Mg2Zn4SeS4Te (P3)
functional: r²SCAN
unit-cell volume (Z = 1): 270.4 Å³

KErTe2 (R-3m)
functional: r²SCAN
conventional cell volume (hexagonal axes, Z = 3): 426.5 Å³
volume per atom: 35.54 Å³

Ag2SiSSe2 (Cmc21)
functional: r²SCAN
cell volume V: 559.0 Å³
number of atoms in the cell: 24

Mg2CdHg4S7 (R3m)
functional: HSE06
unit cell volume (hexagonal axes, Z = 3): 1048 Å³
volume per atom: 24.94 Å³

Y3GaO6 (R3)
functional: r2SCAN+D3(BJ)-ATM
volume of the unit cell (hexagonal axes, 30 atoms): 389.8 Å³

KYbSiS4 (P21)
functional: optB88-vdW
conventional cell volume: 340.3 Å³
number of atoms in the cell: 14

ScZr2Ge2 (P4/mbm)
functional: r²SCAN
volume of the conventional unit cell (Z = 2): 195.9 Å³
volume per atom: 19.59 Å³

Ti4VN4 (I4/m)
functional: PBEsol
unit cell volume: 179.7 Å³
number of formula units Z: 2

Ti5ZnSb3 (P63/mcm)
functional: r²SCAN
cell volume: 318.2 Å³
number of formula units Z: 2

InCrGaF6 (C2)
functional: PET-OMat-S (machine-learned potential)
conventional cell volume (Z = 2): 312.7 Å³
volume per atom: 17.37 Å³

HoRu2Si2 (I4/mmm)
functional: PBEsol
cell volume: 162.6 Å³
number of atoms in the cell: 10
volume per atom: 16.26 Å³

KFeO3 (Pm-3m)
functional: rev-vdW-DF2
volume of the unit cell (Z = 1): 55.17 Å³
volume per atom: 11.03 Å³

TbNiGa (Pnma)
functional: r²SCAN
volume of the unit cell: 213.2 Å³
number of formula units Z: 4

Ni3Sn4 (C2/m)
functional: PBEsol
unit-cell volume: 244.6 Å³
number of atoms in the cell: 14

MnRuIr4 (P2/m)
functional: PBEsol
volume of the unit cell: 81.15 Å³
number of formula units Z: 1

Co2Pt2TiGe (P-6m2)
functional: PBEsol
unit cell volume (6 atoms): 82.07 Å³

AgGaBr4 (Cmcm)
functional: LDA
conventional cell volume (24 atoms): 737.7 Å³

Cs4ZnPbBi2Te2 (Pccm)
functional: HSE06
unit cell volume (Z = 2): 960.0 Å³

beta-GaS (P63/mmc)
functional: r2SCAN+D3(BJ)
volume of the unit cell (Z = 4): 172.0 Å³

NbMo3 (Cmmm)
functional: PBEsol
unit cell volume: 126.5 Å³
number of formula units Z: 2

Os6GaB3 (P63/mmc)
functional: r²SCAN
cell volume: 237.0 Å³
number of atoms in the cell: 20

rock-salt ZrN (Fm-3m)
functional: r²SCAN
conventional cell volume (8 atoms): 96.56 Å³

Zr2NbPd (P4/mmm)
functional: r2SCAN-L
unit-cell volume (4 atoms): 78.04 Å³

Hf4TaN4 (I4/m)
functional: PBEsol
unit cell volume (18 atoms): 221.5 Å³